First-principles data

formula & symmetry & theory & result \\
\hline
Ni-Rh compound Ni₄Rh & I4/m & r2SCAN & Ni-site V_zz 0.81 ×10²¹ V/m²; Ni-site field-gradient asymmetry parameter 0.67; magnitude of the Ni quadrupole coupling constant 3.19 MHz; maximum nickel nuclear quadrupole resonance (NQR) frequency 1.71 MHz; Rh-site V_zz 0.57 ×10²¹ V/m²; Rh-site field-gradient asymmetry parameter 0.00 \\
NpNbO4 & C2/c & r²SCAN+U & Nb-site V_zz -10.6 ×10²¹ V/m²; Nb-site field-gradient asymmetry parameter 0.09; magnitude of the Nb quadrupole coupling constant 81.9 MHz; maximum niobium nuclear quadrupole resonance (NQR) frequency 13.6 MHz \\
Sc₂CoGe₂ (scandium cobalt germanide) & C2/m & r2SCAN & Co-site V_zz 5.01 ×10²¹ V/m²; Co-site field-gradient asymmetry parameter 0.81; magnitude of the Co quadrupole coupling constant 50.9 MHz; maximum cobalt nuclear quadrupole resonance (NQR) frequency 10.2 MHz \\
C16H16NO2Ru & P-1 & r²SCAN+rVV10 & N-site V_zz -9.58 ×10²¹ V/m²; N-site field-gradient asymmetry parameter 0.29; magnitude of the N quadrupole coupling constant 4.74 MHz; maximum nitrogen nuclear quadrupole resonance (NQR) frequency 3.90 MHz; Ru-site V_zz 10.9 ×10²¹ V/m²; Ru-site field-gradient asymmetry parameter 0.76 \\
MgTaPt6 & P4/mmm & r2SCAN & Mg-site V_zz 0.31 ×10²¹ V/m²; Mg-site field-gradient asymmetry parameter 0.00; magnitude of the Mg quadrupole coupling constant 1.50 MHz; maximum magnesium nuclear quadrupole resonance (NQR) frequency 0.451 MHz; Ta-site field-gradient asymmetry parameter 0.00 \\
BaNiCr2O8 & R-3 & r²SCAN+U & Ba-site V_zz 3.10 ×10²¹ V/m²; Ba-site field-gradient asymmetry parameter 0.00; magnitude of the Ba quadrupole coupling constant 17.7 MHz; maximum barium nuclear quadrupole resonance (NQR) frequency 8.84 MHz; Ni-site V_zz 0.079 ×10²¹ V/m²; Ni-site field-gradient asymmetry parameter 0.00 \\
Ba-Sr-Mg compound BaSr₆Mg₂ & C2/m & r2SCAN & Ba-site V_zz -5.43 ×10²¹ V/m²; Ba-site field-gradient asymmetry parameter 0.09; magnitude of the Ba quadrupole coupling constant 31.0 MHz; maximum barium nuclear quadrupole resonance (NQR) frequency 15.5 MHz; Mg-site V_zz 0.14 ×10²¹ V/m²; Mg-site field-gradient asymmetry parameter 0.39 \\
Na-Rh-Bi compound NaRhBi & P4/nmm & r2SCAN & Na-site V_zz -0.41 ×10²¹ V/m²; Na-site field-gradient asymmetry parameter 0.00; magnitude of the Na quadrupole coupling constant 1.02 MHz; maximum sodium nuclear quadrupole resonance (NQR) frequency 0.510 MHz; Rh-site V_zz 0.24 ×10²¹ V/m²; Rh-site field-gradient asymmetry parameter 0.00 \\
Sc6P3TeS2 & C2/m & r2SCAN & Te-site V_zz -1.60 ×10²¹ V/m²; Te-site field-gradient asymmetry parameter 0.21; S-site V_zz -0.62 ×10²¹ V/m²; S-site field-gradient asymmetry parameter 0.65; magnitude of the S quadrupole coupling constant 1.03 MHz; maximum sulfur nuclear quadrupole resonance (NQR) frequency 0.551 MHz \\
Cs₂BaTa₂O₇ (cesium barium tantalum oxide) & I4/mmm & r2SCAN & Cs-site V_zz 7.73 ×10²¹ V/m²; Cs-site field-gradient asymmetry parameter 0.00; magnitude of the Cs quadrupole coupling constant 0.641 MHz; maximum cesium nuclear quadrupole resonance (NQR) frequency 0.137 MHz; Ba-site V_zz 1.25 ×10²¹ V/m²; Ba-site field-gradient asymmetry parameter 0.00 \\
Y₂Mn₄Co₃C₃ (yttrium manganese cobalt carbide) & C2/c & r2SCAN & Y-site V_zz 5.62 ×10²¹ V/m²; Y-site field-gradient asymmetry parameter 0.51 \\
Y₄PdTe (yttrium palladium telluride) & Pnma & r2SCAN & Pd-site V_zz 8.86 ×10²¹ V/m²; Pd-site field-gradient asymmetry parameter 0.97; magnitude of the Pd quadrupole coupling constant 141 MHz; maximum palladium nuclear quadrupole resonance (NQR) frequency 37.6 MHz; Te-site V_zz -9.86 ×10²¹ V/m²; Te-site field-gradient asymmetry parameter 0.64 \\
HgCd₂O₂Cl₂ & C2/m & r2SCAN & Cd-site V_zz 4.71 ×10²¹ V/m²; Cd-site field-gradient asymmetry parameter 0.32; O-site V_zz 10.5 ×10²¹ V/m²; O-site field-gradient asymmetry parameter 0.20; magnitude of the O quadrupole coupling constant 6.51 MHz; maximum oxygen nuclear quadrupole resonance (NQR) frequency 1.94 MHz \\
SrCaCuF₆ (strontium calcium copper fluoride) & C2/c & r²SCAN+U & Sr-site V_zz 3.16 ×10²¹ V/m²; Sr-site field-gradient asymmetry parameter 0.63; magnitude of the Sr quadrupole coupling constant 23.3 MHz; maximum strontium nuclear quadrupole resonance (NQR) frequency 3.76 MHz; Ca-site V_zz 2.48 ×10²¹ V/m²; Ca-site field-gradient asymmetry parameter 0.35 \\
Sc₃Rh₃Ge₂As & P6̄2m & r2SCAN & Sc-site V_zz 0.22 ×10²¹ V/m²; Sc-site field-gradient asymmetry parameter 0.36; magnitude of the Sc quadrupole coupling constant 1.19 MHz; maximum scandium nuclear quadrupole resonance (NQR) frequency 0.253 MHz; Rh-site V_zz 1.59 ×10²¹ V/m²; Rh-site field-gradient asymmetry parameter 0.75 \\
HfZr₂Ni₄As₄ (hafnium zirconium nickel arsenide) & Pm & r2SCAN & Hf-site V_zz -15.1 ×10²¹ V/m²; Hf-site field-gradient asymmetry parameter 0.97; magnitude of the Hf quadrupole coupling constant 1234 MHz; maximum hafnium nuclear quadrupole resonance (NQR) frequency 238 MHz \\
Na₄Ga₃Ge₃O₁₂(BH₄) & P4̄3n & r2SCAN & H-site V_zz 1.72 ×10²¹ V/m²; H-site field-gradient asymmetry parameter 0.00; magnitude of the H quadrupole coupling constant 0.119 MHz; maximum hydrogen nuclear quadrupole resonance (NQR) frequency 0.089 MHz; B-site V_zz 0.00 ×10²¹ V/m²; O-site V_zz 9.97 ×10²¹ V/m² \\
HgZnNiF₆ (mercury zinc nickel fluoride) & P3̄1c & r²SCAN+U & Zn-site V_zz 1.42 ×10²¹ V/m²; Zn-site field-gradient asymmetry parameter 0.00; magnitude of the Zn quadrupole coupling constant 4.18 MHz; maximum zinc nuclear quadrupole resonance (NQR) frequency 1.25 MHz; Ni-site field-gradient asymmetry parameter 0.00 \\
CoCl2·6H2O & C2/m & r²SCAN+U+rVV10 & Co-site V_zz -11.0 ×10²¹ V/m²; Co-site field-gradient asymmetry parameter 0.66; magnitude of the Co quadrupole coupling constant 111 MHz; maximum cobalt nuclear quadrupole resonance (NQR) frequency 22.8 MHz; Cl-site V_zz 5.19 ×10²¹ V/m²; Cl-site field-gradient asymmetry parameter 0.04 \\
AuRh₂S₄ (gold rhodium sulfide) & Fd3̄m & r2SCAN & Au-site V_zz 0.00 ×10²¹ V/m²; Rh-site V_zz -3.96 ×10²¹ V/m²; Rh-site field-gradient asymmetry parameter 0.00; S-site V_zz 2.65 ×10²¹ V/m²; S-site field-gradient asymmetry parameter 0.00; magnitude of the S quadrupole coupling constant 4.44 MHz \\
W₂MoNiB₃ (tungsten molybdenum nickel boride) & Cmcm & r2SCAN & W-site V_zz -4.57 ×10²¹ V/m²; W-site field-gradient asymmetry parameter 0.53; Mo-site V_zz 2.72 ×10²¹ V/m²; Mo-site field-gradient asymmetry parameter 0.41; magnitude of the Mo quadrupole coupling constant 1.45 MHz; maximum molybdenum nuclear quadrupole resonance (NQR) frequency 0.420 MHz \\
Sc-Cu-Zn compound Sc₂Cu₂Zn & Immm & r2SCAN & Sc-site V_zz -0.74 ×10²¹ V/m²; Sc-site field-gradient asymmetry parameter 0.26; magnitude of the Sc quadrupole coupling constant 3.93 MHz; maximum scandium nuclear quadrupole resonance (NQR) frequency 0.836 MHz; Cu-site V_zz 6.30 ×10²¹ V/m²; Cu-site field-gradient asymmetry parameter 0.16 \\
Mg-Zr-Co compound MgZr₂Co₂ & Immm & r2SCAN & Mg-site V_zz 2.59 ×10²¹ V/m²; Mg-site field-gradient asymmetry parameter 0.60; magnitude of the Mg quadrupole coupling constant 12.5 MHz; maximum magnesium nuclear quadrupole resonance (NQR) frequency 3.53 MHz; Zr-site V_zz -1.31 ×10²¹ V/m²; Zr-site field-gradient asymmetry parameter 0.58 \\
Mg₁₄NiVO₁₆ (magnesium nickel vanadium oxide) & P4/mmm & r²SCAN+U & Ni-site V_zz 0.45 ×10²¹ V/m²; Ni-site field-gradient asymmetry parameter 0.00; magnitude of the Ni quadrupole coupling constant 1.76 MHz; maximum nickel nuclear quadrupole resonance (NQR) frequency 0.878 MHz; V-site V_zz -0.98 ×10²¹ V/m²; V-site field-gradient asymmetry parameter 0.00 \\